First-principles data

## InPu2F8 (space group Cm)
r²SCAN results
hull distance: 95 meV atom⁻¹
cohesive energy (E_coh): 5.08 eV/atom
density of states at the Fermi level: 0.79 per eV per atom
γ_band: 20.4 mJ/(mol K²)
ρ_calc: 7.25 g/cm³
DFT+SOC formation energy: -3.638 eV/atom

## MgCuSn (space group F-43m)
a learned potential, harmonic, on a structure that the potential relaxed and DFT didn't results
edge ratio ν_high/ν_low of the lowest-lying vibrational band gap predicted by an ML potential (1 for a gapless spectrum): 1.27
zero-point energy from a machine-learned potential: 28.9 meV atom⁻¹
vibrational entropy at 298 K from a machine-learning potential: 104.7 J/(mol K)